Computed values

When cubic Y4PtGa12 [Im-3m] is calculated with DFT-r2SCAN, the avg. on-site spring constant k of Y is 125 N/m, the avg. on-site spring constant k of Pt is 128 N/m and the avg. on-site spring constant k of Ga is 91 N/m. When chalcopyrite CdSiAs2 [I-42d] is calculated with DFT-r2SCAN, the avg. on-site spring constant k of Cd is 90 N/m, the avg. on-site spring constant k of Si is 200 N/m and the avg. on-site spring constant k of As is 168 N/m. We ran DFT-r2SCAN on monoclinic Ga2S3 [Cc] and found that its avg. on-site spring constant k of Ga is 184 N/m and its avg. on-site spring constant k of S is 154 N/m. When rhombohedral MgZnSe2 [R3m] is calculated with r2SCAN+rVV10, the avg. on-site spring constant k of Mg is 111 N/m, the avg. on-site spring constant k of Zn is 90 N/m and the avg. on-site spring constant k of Se is 127 N/m. When monoclinic SnI2O6F2 [P21] is calculated with r2SCAN+rVV10, the avg. on-site spring constant k of Sn is 452 N/m, the avg. on-site spring constant k of I is 584 N/m, the avg. on-site spring constant k of O is 234 N/m and the avg. on-site spring constant k of F is 117 N/m. We ran DFT-r2SCAN on nickel and found that its avg. on-site spring constant k of Ni is 162 N/m. When Li2PtGa [F-43m] is calculated with DFT-r2SCAN, the avg. on-site spring constant k of Li is 55 N/m, the avg. on-site spring constant k of Pt is 105 N/m and the avg. on-site spring constant k of Ga is 105 N/m. We ran DFT-r2SCAN on hexagonal BaAg5 [P6/mmm] and found that its avg. on-site spring constant k of Ba is 51 N/m and its avg. on-site spring constant k of Ag is 65 N/m. When orthorhombic Mg8B5N10I [Imma] is calculated with DFT-r2SCAN, the avg. on-site spring constant k of Mg is 170 N/m, the avg. on-site spring constant k of B is 602 N/m, the avg. on-site spring constant k of N is 418 N/m and the avg. on-site spring constant k of I is 39 N/m. When cubic magnesium telluride [Fm-3m] is calculated with r2SCAN+rVV10, the avg. on-site spring constant k of Mg is 47 N/m and the avg. on-site spring constant k of Te is 71 N/m. We ran r2SCAN+U on monoclinic MgNiSi2O6 [C2/c] and found that its avg. on-site spring constant k of Mg is 159 N/m, its avg. on-site spring constant k of Ni is 217 N/m, its avg. on-site spring constant k of Si is 724 N/m and its avg. on-site spring constant k of O is 330 N/m. We ran r2SCAN+rVV10 on triclinic Bi2MgF12 [P-1] and found that its avg. on-site spring constant k of Bi is 643 N/m, its avg. on-site spring constant k of Mg is 171 N/m and its avg. on-site spring constant k of F is 137 N/m. When hexagonal cesium tetrafluoroaluminate [P-62m] is calculated with DFT-r2SCAN, the avg. on-site spring constant k of Cs is 40 N/m, the avg. on-site spring constant k of Al is 386 N/m and the avg. on-site spring constant k of F is 145 N/m. We ran DFT-r2SCAN on chalcopyrite GaAlAs2 [I-42d] and found that its avg. on-site spring constant k of Ga is 150 N/m, its avg. on-site spring constant k of Al is 162 N/m and its avg. on-site spring constant k of As is 179 N/m. We ran DFT-r2SCAN on monoclinic copper selenate [C2/c] and found that its avg. on-site spring constant k of Cu is 225 N/m, its avg. on-site spring constant k of Se is 881 N/m and its avg. on-site spring constant k of O is 268 N/m. When tetragonal CoMnCrO4 [P4122] is calculated with r2SCAN+U, the avg. on-site spring constant k of Co is 454 N/m, the avg. on-site spring constant k of Mn is 185 N/m, the avg. on-site spring constant k of Cr is 365 N/m and the avg. on-site spring constant k of O is 242 N/m.